{"compound": "SnGeS3", "space_group": "#14", "system": "In dopant on a Sn site, optimal growth conditions for forming the defect", "method": "r2SCAN+rVV10 with HSE06 band edges", "formation energy with Fermi level in mid gap [eV]": 0.70}
{"compound": "ZnSb2O4", "space_group": "P42/mbc", "system": "interstitial H, in the growth that favours it most", "method": "r2SCAN with HSE06 band edges", "formation energy with Fermi level in mid gap [eV]": 0.75}
{"compound": "In2O3", "space_group": "Pbcn", "system": "interstitial H, in the growth that favours it most", "method": "r2SCAN with HSE06 band edges", "formation energy with Fermi level in mid gap [eV]": -0.47}
{"compound": "Ca3Al2N4", "space_group": "C2/c", "system": "interstitial H, in the growth that favours it most", "method": "r2SCAN with HSE06 band edges", "remark": "further charges may be stable", "formation energy with Fermi level in mid gap [eV]": 1.06}
{"compound": "Sr2RhSbO6", "space_group": "#14", "system": "La dopant on a Sr site, optimal growth conditions for forming the defect", "method": "r2SCAN with HSE06 band edges", "formation energy with Fermi level in mid gap [eV]": -0.06}
{"compound": "scandium sulfide (Sc2S3)", "space_group": "#2", "system": "P dopant on a S site, 2i, frac. coords. 0.01 0.71 0.88, growth conditions minimizing the defect's E_form", "method": "r2SCAN with HSE06 band edges", "formation energy with Fermi level in mid gap [eV]": 1.30}
{"compound": "Sc2Se3", "space_group": "Fddd", "system": "Co on Sc's site, site 16g at 0.12 0.12 0.04, in the growth that favours it most", "method": "r2SCAN with HSE06 band edges", "formation energy with Fermi level in mid gap [eV]": 0.89}
{"compound": "terbium copper antimonide (Tb3Cu3Sb4)", "space_group": "#220", "system": "Mg dopant on a Cu site, optimal growth conditions for forming the defect", "method": "r2SCAN with HSE06 band edges", "remark": "further charges may be stable", "formation energy with Fermi level in mid gap [eV]": 2.01}
{"compound": "lutetium bismuth oxide (LuBiO3)", "space_group": "#15", "system": "vacant Bi site, optimal growth conditions for forming the defect", "method": "r2SCAN with HSE06 band edges", "remark": "further charges may be stable", "formation energy with Fermi level in mid gap [eV]": 1.62}
{"compound": "Na2Li(NH2)3", "space_group": "#84", "system": "vacant H site, 8k position, (x, y, z) = (0.24, 0.31, 0.43), host decomposition products as atomic reservoirs", "method": "r2SCAN with HSE06 band edges", "formation energy with Fermi level in mid gap [eV]": 1.75}
{"compound": "cadmium beryllium sulfide (Cd4BeS5)", "space_group": "#82", "system": "Al dopant on a Be site, optimal growth conditions for forming the defect", "method": "r2SCAN with HSE06 band edges", "formation energy with Fermi level in mid gap [eV]": -0.90}
{"compound": "lithium tungsten oxide (Li2W2O7)", "space_group": "#2", "system": "interstitial Li, optimal growth conditions for forming the defect", "method": "r2SCAN with HSE06 band edges", "formation energy with Fermi level in mid gap [eV]": -0.42}
{"compound": "bismuth gallium sulfide (Bi3GaS6)", "space_group": "#36", "system": "F dopant on a S site, 8b site (0.16, 0.03, 0.29), under growth conditions most favorable to the defect", "method": "r2SCAN+rVV10 with HSE06 band edges", "formation energy with Fermi level in mid gap [eV]": 0.05}
{"compound": "C4H7ClN2Na2O4S", "space_group": "Imma", "system": "O vacancy, site 8h at 0 0.08 0.65, in equilibrium with the phases into which the crystal would decompose", "method": "r2SCAN+rVV10 with HSE06 band edges", "formation energy with Fermi level in mid gap [eV]": 1.24}
{"compound": "Cu2HfTe2Se", "space_group": "#12", "system": "vacant Se site, optimal growth conditions for forming the defect", "method": "r2SCAN with HSE06 band edges", "remark": "further charges may be stable", "formation energy with Fermi level in mid gap [eV]": 2.89}
{"compound": "cubic CdS", "space_group": "#216", "system": "Co dopant on a Cd site, optimal growth conditions for forming the defect", "method": "r2SCAN with HSE06 band edges", "formation energy with Fermi level in mid gap [eV]": 0.20}
{"compound": "mercury zinc sulfide (HgZnS2)", "space_group": "#115", "system": "Li dopant on a Hg site, optimal growth conditions for forming the defect", "method": "r2SCAN with HSE06 band edges", "formation energy with Fermi level in mid gap [eV]": 0.08}
{"compound": "zircon-type ZrSiO4", "system": "F dopant on an O site, optimal growth conditions for forming the defect", "method": "r2SCAN with HSE06 band edges", "formation energy with Fermi level in mid gap [eV]": -0.08}
{"compound": "Pd(NO3)2", "space_group": "#14", "system": "Cl dopant on an O site, Wyckoff 4e, x = 0.03, y = 0.19, z = 0.21, equilibrated with the competing phases the compound would decompose into", "method": "r2SCAN+rVV10 with HSE06 band edges", "formation energy with Fermi level in mid gap [eV]": 2.74}
{"compound": "Ag2CdSnSe2S2", "space_group": "Fmm2", "system": "Al on Sn's site, in the growth that favours it most", "method": "r2SCAN+rVV10 with HSE06 band edges", "formation energy with Fermi level in mid gap [eV]": 0.65}
{"compound": "kesterite Cu2ZnSnSe4", "space_group": "#82", "system": "N dopant on a Se site, optimal growth conditions for forming the defect", "method": "r2SCAN with HSE06 band edges", "formation energy with Fermi level in mid gap [eV]": 2.77}
{"compound": "rubidium sodium zinc phosphide (RbNaZn2P2)", "space_group": "#164", "system": "C dopant on a P site, optimal growth conditions for forming the defect", "method": "r2SCAN with HSE06 band edges", "formation energy with Fermi level in mid gap [eV]": 2.66}
{"compound": "kesterite Cu2ZnGeS4", "space_group": "#82", "system": "Cu-on-Zn antisite, optimal growth conditions for forming the defect", "method": "r2SCAN with HSE06 band edges", "remark": "further charges may be stable", "formation energy with Fermi level in mid gap [eV]": -0.06}
{"compound": "HfP2S6", "space_group": "#43", "system": "O dopant on a S site, 16b site (0.01, 0.27, 0.33), under growth conditions most favorable to the defect", "method": "r2SCAN+rVV10 with HSE06 band edges", "formation energy with Fermi level in mid gap [eV]": 0.29}